First-principles data

- La3AuSnSe7 (P6_3, hexagonal): r2SCAN+rVV10 electron mass (in the ab plane) 1.0 m_e, electron mass (along c) 0.58 m_e
- YAuS2 (C2/c, monoclinic): r2SCAN+rVV10 electron mass (at 3° from [101]) 0.21 m_e, electron mass (along b) 0.51 m_e, electron mass (at 21° from c) 0.68 m_e
- RbNaCoO3 (C2/c, monoclinic): r2SCAN+U electron mass (along c) 1.1 m_e, electron mass (normal to the bc plane) 2.0 m_e
- Pb2Ge(SeO3)4 (P2_1/c, monoclinic): r²SCAN electron mass (at 3° from [10−1]) 0.76 m_e, electron mass (at 5° from [101]) 1.4 m_e, electron mass (along b) 2.0 m_e
- La(CO3)(OH) (P2_12_12_1, orthorhombic): r²SCAN electron mass (along b) 8.3 m_e, electron mass (along c) 11 m_e, electron mass (along a) 12 m_e
- PaPuN2Se (I4mm): r²SCAN electron mass (in the ab plane) 1.2 m_e, electron mass (along c) 6.1 m_e
- ZnAu2I4 (I-42m, tetragonal): r2SCAN+rVV10 electron mass (in the ab plane) 0.19 m_e, electron mass (along c) 0.24 m_e
- PbFe2O(BO3)2 (R32, rhombohedral): r2SCAN+U electron mass (in the ab plane) 48 m_e
- KAgSeF6 (P312): r²SCAN electron mass (in the ab plane) 1.5 m_e, electron mass (along c) 3.9 m_e
- MgFeSnO4 (Imma): r2SCAN+U electron mass (along b) 0.34 m_e, electron mass (along c) 0.36 m_e, electron mass (along a) 0.39 m_e
- Cs2RbOCl (Cmcm, orthorhombic): r2SCAN+rVV10 electron mass (along c) 0.39 m_e, electron mass (along b) 0.46 m_e, electron mass (along a) 0.47 m_e
- Ac3Ga2RhO9 (P-3m1, trigonal): r²SCAN electron mass (in the ab plane) 0.61 m_e, electron mass (along c) 0.84 m_e
- Ba2CrO4 (Pnma, orthorhombic): r2SCAN+U electron mass (along a) 1.2 m_e, electron mass (along c) 1.4 m_e, electron mass (along b) 1.6 m_e
- YAgCdF6 (P4_2nm, tetragonal): r²SCAN electron mass (in the ab plane) 0.58 m_e, electron mass (along c) 0.55 m_e
- HgZn3S4 (Pmn21): r²SCAN electron mass (along c) 0.17 m_e, electron mass (along a) 0.19 m_e, electron mass (along b) 0.21 m_e
- BaSrAsH (P6_3mc, hexagonal): r2SCAN+rVV10 electron mass (in the ab plane) 1.3 m_e, electron mass (along c) 4.8 m_e